Simulation summary

formula & space group & case & theory & remark & result \\
\hline
Bi₂LuO₄Cl & P4/mmm, no. 123 & - & r2SCAN & - & Frohlich constant for electrons 1.43; e⁻ polaron binding energy 69 meV; polaronic electron mass 0.37 mₑ; mean LO phonon frequency ωLO 48 meV \\
AlRhLa₂ & Amm2, no. 38 & - & r2SCAN & - & 44 component of the elastic stiffness tensor in Voigt notation 30.9 GPa; 55 component of the elastic stiffness tensor in Voigt notation 10.6 GPa; 66 component of the elastic stiffness tensor in Voigt notation 14.3 GPa \\
IrRhBaSi₂ & I4̄m2, no. 119 & - & r2SCAN & - & modulus of elasticity in shear 57.0 GPa; modulus of elasticity 138 GPa; Poisson's ratio 0.21; theoretical density 7.88 g/cm^3; bulk modulus B 67.7 GPa; universal anisotropic index 1.4 \\
Tl₂SiS₃ & P1̄, no. 2 & - & r²SCAN+rVV10 shifted to the HSE06 gap & - & photon energy at which the direct absorption coefficient reaches 1 μm⁻¹ 2.88 eV; theoretical absorption edge offset above Eg 0.23 eV; photon energy at which the direct absorption coefficient reaches 10 μm⁻¹ 3.24 eV; absorption coefficient at 589 nm from direct transitions 0.00 per μm; maximum theoretical PV efficiency for a 0.5-micrometer-thick absorber (direct absorption only) 5.7 % \\
Pb(001)/MoSi₂(101) & - & - & r²SCAN+rVV10 & - & work of separation 1.43 J/m2; effective work of adhesion min(W_sep, 2γ_metal) 0.93 J/m2; Young's contact angle 0 deg; interface spacing 2.15 Å \\
Rb₂ZnSe₂O₆ & R3̄m, no. 166 & - & r2SCAN & - & conduction-band effective mass 0.59 mₑ \\
diamond cubic Si & Fd-3m & Co on Si's site, in the growth that favours it most & r²SCAN with HSE06 band edges & - & defect formation energy at mid-gap 3.06 eV \\
Pm-3m NbIr3(111) on P63mc AlN(11-20) & - & - & r²SCAN+rVV10 & this method failed a lab check: work of separation & work of separation 2.89 J/m2 \\
Fr2KMnF6 & I4/mmm & - & r²SCAN+U shifted to the HSE06 gap & - & n(E ⊥ c) at 589 nm 1.57; refractive index nc at 589 nm 1.53 \\
SnAl₂Y & P4/mmm, no. 123 & - & r2SCAN & - & Fermi-level density of states 0.48 per eV per atom \\
Ag3GaBr2F6 & C2/m & - & HSE06 & - & largest sphere-integrated Ag moment magnitude 0.37 μB; largest sphere-integrated Br moment magnitude 0.12 μB \\
GaCuPdIr & F4̄3m, no. 216 & - & MS2 & - & volume 13.3 Å3/atom \\
tetragonal NbO₅P & - & at T = 600 K & r2SCAN & - & ω at 50% κph accumulation (100 nm grains) 126 cm⁻¹; ω at 90% κph accumulation (100 nm grains) 823 cm⁻¹ \\
a-Si₂₆.₈Al₂.₈B₂.₈Mg₂.₈O₆₄.₈ & - & - & r²SCAN+rVV10 & a learned potential made the glass & density (d) 2.264 g/cm^3; modulus of elasticity 70.516 GPa; average cation coordination number 3.976; avg. bond length 1.654 Å; E_form -2.935 eV/atom \\
Sc₃Se₂S₂ & C2/m, no. 12 & - & r2SCAN & - & √⟨u²⟩ per Cartesian component for Sc at 298 K 0.086 Å; √⟨u²⟩ per Cartesian component for Se at 298 K 0.083 Å; √⟨u²⟩ per Cartesian component for S at 298 K 0.080 Å \\
Sc3S4 & Cmmm & - & SCAN & - & D(E) averaged from about 0.2 eV below to about 0.2 eV above EF 0.268 states/eV per atom \\